LiAuAl (#194) / r2SCAN / L* (CIELAB colour): 90 / a*: -3 / b* value: 10 / C*ab: 10
CaMgIrGe2 (I-4m2) / r2SCAN / L* (CIELAB colour): 72 / a*: -2 / b* value: 2 / C*ab: 3
Y3Mg3Ir2Zn (#189) / r2SCAN / L* (CIELAB colour): 81 / a*: 0.00 / b* value: 1 / C*ab: 1
V4GaC2As (#187) / r2SCAN / L* (CIELAB colour): 79 / a*: -4 / b* value: 8 / C*ab: 9
TiFeCoGe (F-43m) / r2SCAN / L* (CIELAB colour): 75 / a*: 0.00 / b* value: -3 / C*ab: 3
LiTa2Ru3 (#123) / r2SCAN / L* (CIELAB colour): 79 / a*: 0.00 / b* value: 1 / C*ab: 1
ScHfNiCu (#216) / r2SCAN / L* (CIELAB colour): 68 / a*: -1 / b* value: -6 / C*ab: 6
Hf2NbB2 (#127) / r2SCAN / L* (CIELAB colour): 74 / a*: 3 / b* value: 5 / C*ab: 6
TiMnFe2 (P4/mmm) / r2SCAN / L* (CIELAB colour): 78 / a*: 1 / b* value: -1 / C*ab: 1
WFe2Pt (I-4m2) / r2SCAN / L* (CIELAB colour): 79 / a*: 1 / b* value: -2 / C*ab: 2
Zr4CuN2 (#63) / r2SCAN / L* (CIELAB colour): 76 / a*: -2 / b* value: 5 / C*ab: 6
Ta4CoB (#124) / r2SCAN / L* (CIELAB colour): 80 / a*: 2 / b* value: 2 / C*ab: 3
FeCo2Ni (P4/mmm) / r2SCAN / L* (CIELAB colour): 82 / a*: 1 / b* value: 5 / C*ab: 5
Ni6RuPt (#123) / r2SCAN / L* (CIELAB colour): 87 / a*: -1 / b* value: 1 / C*ab: 2
SrCaPd2In4 (Amm2) / r2SCAN / L* (CIELAB colour): 77 / a*: -1 / b* value: -1 / C*ab: 2
YCu3Ni4O12 (#204) / r2SCAN+U / L* (CIELAB colour): 60 / a*: 9 / b* value: 0.00 / C*ab: 9
WMo4Al (C2/m) / r2SCAN / L* (CIELAB colour): 81 / a*: -1 / b* value: 1 / C*ab: 1
Ni5GeB (#123) / r2SCAN / L* (CIELAB colour): 83 / a*: -2 / b* value: 3 / C*ab: 4
LiLaGe2 (Pnma) / r2SCAN / L* (CIELAB colour): 73 / a*: 1 / b* value: -3 / C*ab: 3
Fe3Al (#223) / r2SCAN / L* (CIELAB colour): 83 / a*: -3 / b* value: 5 / C*ab: 5
YScRuRh (#216) / r2SCAN / L* (CIELAB colour): 71 / a*: 5 / b* value: 7 / C*ab: 8
Dy4Ir7Ge6 (Im-3m) / r2SCAN / L* (CIELAB colour): 77 / a*: -5 / b* value: 1 / C*ab: 5
HfZr3In2C2 (P3m1) / r2SCAN / L* (CIELAB colour): 76 / a*: -3 / b* value: 3 / C*ab: 4
HfTaSnC (#164) / r2SCAN / L* (CIELAB colour): 74 / a*: 3 / b* value: 2 / C*ab: 4
CaLa3Pt8 (#160) / r2SCAN / L* (CIELAB colour): 78 / a*: 4 / b* value: 2 / C*ab: 5
Mg2CoGe (#194) / r2SCAN / L* (CIELAB colour): 74 / a*: 8 / b* value: 2 / C*ab: 8
NbRuRhGa (#216) / r2SCAN / L* (CIELAB colour): 77 / a*: 2 / b* value: -5 / C*ab: 5
La4SbAs3 (Pmmm) / r2SCAN+rVV10 / L* (CIELAB colour): 64 / a*: 3 / b* value: -3 / C*ab: 4
Y2Ni4CuAs3 (P-4m2) / r2SCAN / L* (CIELAB colour): 72 / a*: 2 / b* value: 1 / C*ab: 2
Ba2Pd6SiSb (R-3m) / r2SCAN / L* (CIELAB colour): 74 / a*: -3 / b* value: 1 / C*ab: 3
RaMg3Pb2 (#12) / r2SCAN / L* (CIELAB colour): 79 / a*: -1 / b* value: -1 / C*ab: 2
TiW7 (#229) / r2SCAN / L* (CIELAB colour): 80 / a*: 1 / b* value: 4 / C*ab: 4